Computed values

r2SCAN+U run on trirutile-type nickel(II) antimonate finished: net magnetic moment per formula unit = 0.00 μB